{"formula": "Cs2SnAs2", "sg": "Ibam", "xc": "r2SCAN+rVV10", "remark": "without LO-TO splitting", "ω_max(Γ) [cm-1]": 232}
{"formula": "ordered Mg0.25Cd0.25Hg0.5Te", "sg": "I-42m", "case": "Ga substituting for Hg, 1 in every 8 substituted", "xc": "DFT (LDA)", "remark": "doubtful: it includes the strain energy of another functional's geometry", "substitution energy [eV]": 0.20}
{"formula": "MoMn2Co", "sg": "Fm-3m", "xc": "DFT-r2SCAN", "400–700 nm absorption cross section per volume of a sphere in water in the small-particle limit [μm²/μm³]": 7.6, "700–1350 nm absorption cross section per volume of a sphere in water in the small-particle limit [μm²/μm³]": 2.5}
{"formula": "Sr6Sc2Al4O15", "sg": "C2", "xc": "DFT-r2SCAN", "remark": "signs depend on the cell's orientation", "Pockels coefficient r22 [pm/V]": 1.91, "Pockels coefficient r12 [pm/V]": 0.53, "Pockels coefficient r41 [pm/V]": 0.49, "Pockels coefficient r61 [pm/V]": -0.49, "Pockels coefficient r52 [pm/V]": 0.26, "Pockels coefficient r63 [pm/V]": -0.16}
{"formula": "ordered Mg8.5Zn2.5GaSe12", "sg": "Pm", "xc": "HSEsol", "calculated energy band gap [eV]": 0.81}
{"formula": "cubic AlAs(110) covered by tetragonal ZnSnAs2(110)", "xc": "r2SCAN+rVV10", "work of separation per unit interface area [J m-2]": 1.75, "min. cross-interface atomic distance [Å]": 2.43, "interfacial dipole shift [eV]": 0.01}
{"formula": "TaTiN", "sg": "P4/nmm", "xc": "DFT-PBEsol", "electronic density of states near the Fermi level (within about 0.2 eV) [states/eV per atom]": 1.022, "Hill shear modulus [GPa]": 81.26, "VRH Young's modulus [GPa]": 216.2, "c11 [GPa]": 302.4, "c12 [GPa]": 200.2, "c13 [GPa]": 187.1}
{"formula": "GaCr2VO6", "sg": "R3", "xc": "GW (G0W0 from r2SCAN)", "calculated energy band gap [eV]": 1.78}
{"formula": "Pd15ZnBi4", "sg": "P4/mmm", "xc": "DFT-r2SCAN", "elastic stiffness constant C11 [GPa]": 190, "elastic stiffness constant C12 [GPa]": 119, "elastic stiffness constant C13 [GPa]": 128, "elastic stiffness constant C33 [GPa]": 179, "elastic stiffness constant C44 [GPa]": 52.6, "elastic stiffness constant C66 [GPa]": 37.6}
{"formula": "MgBeSi2As4", "sg": "I-4", "xc": "GW (G0W0 from r2SCAN)", "calculated Eg^dir [eV]": 2.07, "quasi-particle pole strength at the valence band top": 0.78, "renormalisation factor Z at the conduction-band minimum": 0.79, "calculated band gap including spin-orbit coupling [eV]": 1.98, "calculated spin-orbit-corrected direct band-gap energy [eV]": 1.98}
{"formula": "CaY2Se2S2", "sg": "P2/m", "xc": "r2SCAN+rVV10", "conduction-band density-of-states effective mass [mₑ]": 0.77, "Nc at 300 K [cm^-3]": 1.7e+19, "energy separation between the two lowest conduction bands [eV]": 0.38, "effective mass of a hole (m*h) [mₑ]": 1.1, "mh* (DOS) [mₑ]": 2.1, "NV (300 K) [cm^-3]": 7.9e+19}
{"formula": "HfSeS", "sg": "P21/m", "case": "for T = 600 K", "xc": "r2SCAN+rVV10", "lattice thermal conductivity along the a axis within a single 100 nm grain [W/(m·K)]": 3.8, "lattice thermal conductivity along the b axis within a single 100 nm grain [W/(m·K)]": 4.1, "lattice thermal conductivity κL of an individual 100 nm crystallite along the c axis [W/(m·K)]": 0.61}
{"formula": "YScSe", "sg": "P4/nmm", "case": "(001) plane strained biaxially by +0.8%", "xc": "DFT-r2SCAN", "electronic density of states near the Fermi level (within about 0.2 eV) [states/eV per atom]": 0.772, "elastic strain energy [meV atom⁻¹]": 1.369, "direction-averaged in-plane stress σip (positive for tension) [GPa]": 1.307}
{"formula": "rhombohedral holmium oxyfluoride", "case": "p-type carriers", "xc": "DFT-HSE06", "Seebeck coefficient at 900 K and a carrier concentration of 1e+18 cm⁻³ [μV/K]": 814, "Seebeck coefficient at 900 K and a carrier concentration of 1e+19 cm⁻³ [μV/K]": 616, "Seebeck coefficient at 900 K and a carrier concentration of 1e+20 cm⁻³ [μV/K]": 417, "Seebeck coefficient at 900 K and a carrier concentration of 1e+21 cm⁻³ [μV/K]": 220}
{"formula": "Ag3Te2", "sg": "P4mm", "xc": "SevenNet-0 (machine-learned potential)", "formation enthalpy [eV/atom]": -0.06}
{"formula": "VPdPt2", "sg": "P4/mmm", "xc": "r2SCAN + spin-orbit coupling", "magnetic anisotropy constant K [MJ/m³]": -2.18, "magnetocrystalline energy [meV per magnetic atom]": -0.80, "spin magnetization [T]": 0.27}